Calculated properties

According to HSE06 hybrid DFT, hexagonal TiWAl (No. 194) has a unit cell volume of 92.49 Å³, a number of formula units Z of 2 and a volume per atom of 15.41 Å³. At the DFT-LDA level, cubic perovskite barium lithium fluoride shows a unit cell volume (Z = 1) of 58.75 Å³. According to PET-OMAD-S (machine-learned potential), trigonal nickel monoaluminide (No. 164) has a cell volume V (Z = 2) of 50.20 Å³. At the DFT (PBEsol) level, orthorhombic SnGePb6 (No. 38) shows a unit cell volume of 472.5 Å³ and a number of formula units Z of 2. According to r2SCAN meta-GGA, FeBe4Al (F-43m) has a unit cell volume of 217.7 Å³ and a number of atoms in the cell of 24. According to r2SCAN meta-GGA, rhombohedral ThNi2Zn (No. 166) has a cell volume (hexagonal axes) of 204.7 Å³, a number of atoms in the cell of 12 and a volume per atom of 17.06 Å³. According to PET-OMat-S (machine-learned potential), TiWAs2 (Imm2) has a cell volume V of 133.1 Å³ and a number of atoms in the cell of 8. At the r2SCAN meta-GGA level, tetragonal Zr4FeNi (No. 97) shows a volume of the unit cell (Z = 2) of 222.8 Å³. According to GFN1-xTB (tight binding), cubic metallic rhodium (No. 225) has a cell volume (4 atoms) of 57.00 Å³. According to DFT-LDA, triclinic In4Ga2As3P3 (No. 1) has a unit-cell volume of 291.8 Å³ and a number of formula units Z of 1. At the SevenNet-l3i5 (machine-learned potential) level, tetragonal Ba3ZrTi2O9 (No. 99) shows a unit cell volume (Z = 1) of 210.2 Å³ and a volume per atom of 14.02 Å³. At the r2SCAN meta-GGA level, Ni3Pt3Ga2 (Pmmm) shows a volume of the unit cell of 105.4 Å³ and a number of formula units Z of 1. According to EAM (force field), Fe2PtPdNi8 (Pm) has a unit cell volume (Z = 1) of 138.4 Å³ and a volume per atom of 11.53 Å³. At the DFT (PBEsol) level, cubic Ti3PbO (No. 221) shows a cell volume V (Z = 1) of 73.66 Å³. At the r2SCAN+D3(BJ) level, trigonal GeSi2C2Sn (No. 156) shows a volume of the conventional unit cell of 92.39 Å³, a number of formula units Z of 1 and a volume per atom of 15.40 Å³. According to r2SCAN+rVV10, orthorhombic Ge2N3H (No. 36) has a cell volume V of 272.9 Å³ and a number of atoms in the cell of 24.